{"compound": "ScNaTe2", "space_group": "No. 164", "method": "LDA", "lowest optical phonon frequency at Γ (imaginary shown as negative) [cm⁻¹]": 97.11}
{"compound": "Zn2HgBeS4", "space_group": "No. 160", "system": "[1-100] axis strained uniaxially by -1.5%", "method": "PBEsol", "lowest optical phonon frequency at Γ (imaginary shown as negative) [cm⁻¹]": 28.59}